Computed values

According to DFT (r2SCAN), Hf2Ni2Pd2InAl [P-4m2] has a Pd NQCC (absolute value) of 22.2 MHz, a highest NQR transition frequency for Pd of 6.62 MHz, an electric field gradient V$_{zz}$ at In of 0.00 ×10²¹ V/m², an electric field gradient V$_{zz}$ at Al of 0.23 ×10²¹ V/m², an Al quadrupolar asymmetry parameter η$_{Q}$ of 0.00 and an Al NQCC (absolute value) of 0.832 MHz.